Simulation summary

r2SCAN+rVV10 gives Ba2 Ga1 In1 N1 (P2_1/m, #11) a C44 of 25.2 GPa, a C55 of 14.7 GPa, a C66 of 16.4 GPa, a C15 of 6.9 GPa, a C25 of -1.9 GPa and a C35 of 4.2 GPa.
r2SCAN meta-GGA predicts that Au1 Cs1 K2 O2 (Pnma, #62) has a C44 of 7.0 GPa, a C55 of 12.4 GPa and a C66 of 11.2 GPa.